First-principles data

FePd (P-6m2) by PW91 (remark: another spin order may be lower) -> M_tot per f.u. 3.28 μ_B
RuMo₂Nb₃ (P4/mmm) by r²SCAN -> M_tot per f.u. 0.00 μ_B
NbRhCo4 (F-43m) by r²SCAN+SOC -> M_tot per f.u. 6.92 μ_B
Hf4TiTe4 (I4/m) by r²SCAN -> M_tot per f.u. 0.00 μ_B
AlCu₈Si₂ (P3̄m1) by r²SCAN -> M_tot per f.u. 0.00 μ_B
sulvanite-type copper tantalum selenide (P4̄3m) by r²SCAN+D4 -> M_tot per f.u. 0.00 μ_B
Rb2Sc2HfO6 (P63/mcm) by r²SCAN -> M_tot per f.u. 0.00 μ_B
Fe₂SeTe (P3m1) by LDA (VWN) -> M_tot per f.u. 0.00 μ_B
Au₃CoKC₆N₆ (P312) by HSEsol (remark: doubtful: the run may have ended in a false, metastable or unconverged electronic or spin state) -> M_tot per f.u. 1.00 μ_B
InMg₂LiS₄ (P2/m) by r²SCAN -> M_tot per f.u. 0.00 μ_B
RhFe₄Ti₅ (P4/mmm) by AM05 -> M_tot per f.u. 0.18 μ_B
CuAgCo₄ (Amm2) by r²SCAN (remark: another spin order may be lower) -> M_tot per f.u. 7.64 μ_B
Ni₄Pt₃Fe₂ (C2/m) by HSE06 (remark: another spin order may be lower) -> M_tot per f.u. 11.60 μ_B
Bi₁₁SbF₃₆ (C2) by r²SCAN0 -> M_tot per f.u. 0.00 μ_B
BeCd₃S₄ (Pmn2₁) by r²SCAN+rVV10 -> M_tot per f.u. 0.00 μ_B
ZnLa₂Si₃ (P6/mmm) by PBE -> M_tot per f.u. 0.00 μ_B